Simulation summary

We ran r2SCAN+rVV10 with HSE06 band edges on an oxygen atom occupying a selenium lattice site in tetragonal Se₂Si in I4̄2d (in the growth that favours it most) and found that its formation energy with Fermi level at valence band top (charge +2) is 1.57 eV, its formation energy with Fermi level at valence band top (charge 0) is 0.84 eV, its formation energy with Fermi level at valence band top (charge -1) is 4.05 eV and its formation energy with Fermi level at valence band top (charge -2) is 6.96 eV.
We ran r²SCAN on tetragonal Al₄GaIr in I4₁/amd and found that its energy of formation is -0.49 eV/atom.